Computed values

Si₄C₃Ge [P4̄3m], under an applied pressure of 3 GPa / PBEsol (remark: metallic, and in good metals electrons carry most of the heat; the lattice part leaves out scattering by electrons, so may be too high) / lowest zone-center optical phonon frequency (negative if imaginary) 195.8 cm^-1 / Tr(κ_L)/3 at 300 K 73.72 W m-1 K-1 / κ_l,avg (300 K, no isotope scattering) 86.72 W m-1 K-1
Y11Ir5O28 [P1] / r2SCAN / density of states at the Fermi level 0.12 per eV per atom
BiNiTb [F4̄3m] / LDA+U / max. atomic spin moment m_s 5.941 Bohr magnetons
SrZnC₂O₆ [R3̄] / r2SCAN / B/G 2.94 / longitudinal wave speed c_L 5.95 km/s / shear wave velocity 2.88 km/s / average speed of sound 3.23 km/s / Θ_D 426 K / minimum phonon thermal conductivity 1.3 W m-1 K-1
NbBaTl₂Br₈ [P2/m] / r2SCAN+rVV10 / formation energy relative to the convex hull 93 meV atom⁻¹ / crystal binding energy relative to isolated atoms 3.45 eV/atom / ρ_calc 5.00 g/cm³ / energy of formation including the spin-orbit interaction -1.295 eV/atom
SnTiMg₂O₆ [R3] / r2SCAN / effective e_33 along the optimum direction 1.17 C/m2 / maximum longitudinal piezoelectric coefficient d_33* 5.7 pC/N / maximum shear piezoelectric coefficient d 11.4 pC/N / magnitude of the piezoelectric charge constant under hydrostatic pressure 1.4 pC/N / maximum longitudinal piezoelectric voltage coefficient g_33* 36.3 mV m/N / (k_t²)_max 2.8 %
Hf₆ON₂ [P3̄1m] / r2SCAN / total magnetic moment per atom 0.00 Bohr magnetons per atom
Ni₇Sc₃B₂ [R3̄m] / r2SCAN / total magnetic moment per atom 0.00 Bohr magnetons per atom
AlIn₂MnS₆ [C2/c] / r2SCAN / formation energy relative to the convex hull 84 meV atom⁻¹ / crystal binding energy relative to isolated atoms 3.79 eV/atom / ρ_calc 3.94 g/cm³
PbSe₄ [P2₁] / HSE06 / calculated E_g (direct) 1.59 eV / calculated band-gap energy (incl. SOC) 1.43 eV
NpMgRa₂O₆ [Fm3̄m] / HSE06 / calculated band-gap energy 3.98 eV
Au₆PtMn [C2/m] / r2SCAN+SOC / total spin magnetisation (μ₀M_spin) 0.38 T
BBr₃ [P6₃/m] / PET-OMAD-S+D3(BJ) (machine-learned potential) / lowest zone-center optical phonon frequency (negative if imaginary) 42.22 cm^-1
L12 ZnPt₃ [Pm3̄m] / PBEsol+SOC / median phonon energy weighted by contribution to the resistivity at 77 K 11 meV
Pb₂IrU [Immm] / PBEsol / mean atomic volume 24.3 A^3/atom
Sn₅Ni₅Nb₄ [I4̄] / r2SCAN+SOC / r2SCAN gap with SOC 0.67 eV